Simulation summary

compound, space group, method, result
intermetallic La4Sc, I4/mmm, PBEsol, cell volume 316.8 Å³; number of formula units Z 2
A15 Mo3Ga, -, PBE, cell volume V 122.3 Å³; number of formula units Z 2; volume per atom 15.29 Å³
Tl3OAt, P63/mmc, r2SCAN+D4, cell volume (Z = 2) 299.8 Å³
K2SnI6, Fm-3m, r²SCAN, cell volume (36 atoms) 1572 Å³; volume per atom 43.68 Å³